Calculated properties

r²SCAN predicts that Hf2CoN2 (#69) (remark: another spin order may be lower) has a total spin moment of 0.79 μB per formula unit.
r²SCAN gives PaNbN2 (#166) a total spin moment of 0.00 μB per formula unit.
r2SCAN+D4 predicts that ScOI (P4/nmm) has a total spin moment of 0.00 μB per formula unit.
r2SCAN+U predicts that Ba3SrCo4O12 (#25) has a total spin moment of 0.00 μB per formula unit.
r²SCAN predicts that BaPd3F9 (#20) has a total spin moment of 0.00 μB per formula unit.
r2SCAN+U gives FeAlO3 (#62) a total spin moment of 0.00 μB per formula unit.
r2SCAN-L predicts that Y2CoWO6 (#148) (remark: another spin order may be lower) has a total spin moment of 3.0 μB per formula unit.
r2SCAN0 gives pyrite-type silicon dioxide a total spin moment of 0.00 μB per formula unit.
r²SCAN gives Cu6PtO8 (#12) a total spin moment of 0.00 μB per formula unit.
r²SCAN predicts that Hf4TiIn (#12) has a total spin moment of 0.73 μB per formula unit.
r2SCAN+rVV10 predicts that La4Ru (#62) has a total spin moment of 0.00 μB per formula unit.
HSE06 gives LiMg2GeO3N (#31) a total spin moment of 0.00 μB per formula unit.
r²SCAN predicts that La3Pd4Ga7 (#12) has a total spin moment of 0.00 μB per formula unit.
r2SCAN+rVV10 gives orthorhombic inverse perovskite Sr3SiO a total spin moment of 0.00 μB per formula unit.
r²SCAN predicts that CaTcSiO5 (#15) has a total spin moment of 0.00 μB per formula unit.
HSE06+D3(BJ) predicts that 1T-vanadium diselenide (#164) has a total spin moment of 1.03 μB per formula unit.
r²SCAN gives Rb2CeNpN4 (#10) a total spin moment of 0.00 μB per formula unit.
r²SCAN gives CsZn4SnSb2 (#123) a total spin moment of 0.00 μB per formula unit.
HSEsol predicts that SrZn2P2 (#164) has a total spin moment of 0.00 μB per formula unit.
HSE06 gives LiCuTiO3 (#161) a total spin moment of 0.00 μB per formula unit.
r²SCAN predicts that CoCu5 (#12) has a total spin moment of 0.00 μB per formula unit.
r2SCAN+D4 gives urania (#225) (remark: in its own antiferromagnetic order) a total spin moment of 0.00 μB per formula unit.
PBEsol gives MgNiSi2 (#63) a total spin moment of 0.00 μB per formula unit.
r²SCAN gives Li2CaRuF8 (#65) a total spin moment of 0.00 μB per formula unit.